Computed values

Crystal; Symmetry; Method; Remark; Result
RhCu5Nb6; C2/m; PET-OMat-S (machine-learned potential); -; "largest normal-mode wavenumber at the simulation cell's Brillouin-zone center 261.6 1/cm; E_mix (ref. NbRh and NbCu, both P2/m) -2.691 meV per atom"
Pt3Ni4Co2; C2/m; DFT-r2SCAN; doubtful: the result may have an error that comes from the set-up or the analysis; largest normal-mode wavenumber at the simulation cell's Brillouin-zone center 281.8 1/cm
AuCu5Mg8Ge2; C2/m; PET-OMat-S (machine-learned potential); -; "largest normal-mode wavenumber at the simulation cell's Brillouin-zone center 272.6 1/cm; E_mix (ref. Mg4Au3Ge and Mg4Cu3Ge, both R-3m) -3.990 meV per atom"
low-cristobalite AlPO4; -; DFT-r2SCAN; -; largest normal-mode wavenumber at the simulation cell's Brillouin-zone center 1227 1/cm